r2SCAN predicts that PtAsSe [P2₁3] has an interband ε2 at 0.5 eV of 74, an interband ε2 at 0.75 eV of 31, an interband ε2 at 1 eV of 12, an interband ε2 at 1.25 eV of 12, an interband ε2 at 1.5 eV of 10 and an interband ε2 at 2 eV of 9.3.